## titanium aluminide (110)/Ca3PN(110) stack
r²SCAN+rVV10 results
shortest interatomic distance across the interface: 2.91 angstrom
interfacial dipole shift: 2.05 eV

## AgGaO(SO4) [C2/c]
r²SCAN shifted to the HSE06 gap results
RI (589 nm, ⊥ bc plane): 1.78
n (E ∥ c, λ = 589 nm): 1.82
refractive index n along [010] at λ = 589 nm: 1.82

## rhombohedral aluminum telluride AlTe [No. 166], -1.5% (0001) biaxial strain
evGW0@r²SCAN results
computed bandgap energy: 1.82 eV

## Ag2HgI4 [I-4], electrons
r²SCAN+SOC results
S (300 K, doping 1e+18 cm⁻³): -319 uV/K
S (300 K, doping 1e+19 cm⁻³): -141 uV/K
S (300 K, doping 1e+20 cm⁻³): -45 uV/K
S (300 K, doping 1e+21 cm⁻³): -29 uV/K

## triclinic potassium silver bismuth fluoride KAg2BiF8 [No. 2]
r²SCAN results
ΔE_hull: 52 meV atom⁻¹
cohesion energy: 3.33 eV atom⁻¹
density: 5.48 g/cm³
heat of formation with spin-orbit effects included: -1.960 eV atom⁻¹

## hexagonal lanthanum zinc aluminum silicide La3ZnAl3Si2 (10-10) surface [No. 189], slab thickness = 6.2 Å
r²SCAN results
DOS within ~0.2 eV of EF: 0.386 states/eV per atom

## monoclinic intermetallic Sc5Co2 (001) surface [No. 15], slab thickness = 6.3 Å
r²SCAN+rVV10 results
remark: doubtful: it includes the strain energy of another functional's geometry
γ_surf: 1.62 J/m²

## orthorhombic magnesium tantalum oxide Mg3Ta2O8 [No. 64]
r²SCAN shifted to the HSE06 gap results
static refractive index n(0): 1.86
electronic dielectric constant: 3.45
real refractive index (589 nm): 1.88
long-wavelength Δn: 0.028
birefringence at 589 nm: 0.029
νd: 46

## tetragonal intermetallic Ir5InGa4 [No. 123]
r²SCAN results
mean imaginary part of the interband dielectric function from 800 to 2500 nm: 27

## monoclinic calcium hafnium oxide Ca4Hf4O11 [No. 6]
r²SCAN results
remark: signs depend on the cell's orientation
piezoelectric constant e11: -1.01 C m⁻²
piezoelectric constant e12: 0.07 C m⁻²
piezoelectric constant e13: -0.30 C m⁻²
piezoelectric constant e15: 0.06 C m⁻²
piezoelectric constant e24: -0.36 C m⁻²
piezoelectric constant e26: -0.09 C m⁻²

## NpSeO5, sheet
LDA+U results
maximum local spin moment: 0.753 μ_B

## ramsdellite-type TiO2
HSE06 results
longest Ti–X distance (X = first-shell neighbor): 2.065 angstrom

## CaAl2P2 [P63/mmc], at 300 K
r²SCAN results
median heat-carrier MFP: 38 nm
median speed of heat-carrying phonons: 3.7 km s⁻¹
median τ of heat-carrying phonons: 11 ps

## orthorhombic intermetallic LaNi5Zn7 [No. 44]
r²SCAN results
spectral width of the indefinite-permittivity range: 0.00 eV
mean imaginary part of the interband dielectric function from 800 to 2500 nm: 48

## trigonal lithium calcium yttrium bromide LiCaYBr6 [No. 163], magnesium atom occupying an yttrium lattice site
r²SCAN+rVV10 with HSE06 band edges results
remark: further charges may be stable
transition level ε(0/−1) measured from the VBM: 1.48 eV
transition level ε(0/−1) measured down from the CBM: 3.74 eV

## TaZrSTe3 [P3m1]
r²SCAN+rVV10 results
density: 7.109 g/cm³
average nearest-neighbor distance ⟨dNN⟩: 2.743 angstrom
unit-cell edge length a: 3.737 angstrom
unit cell dimension c: 13.27 angstrom
mean bond length between the Ta site and its 3 nearest neighbours: 2.517 angstrom